Computed values

monoclinic Ga$_{2}$S$_{2}$Se in Cc, monoclinic, -2% equibiaxial strain in (001); PBEsol; V/N 21.9 Å³ per atom
orthorhombic UZnO$_{4}$ in Cmmm, orthorhombic; r2SCAN; mass per unit volume 8.13 g/cm^3; cohesive energy per atom 5.76 eV/atom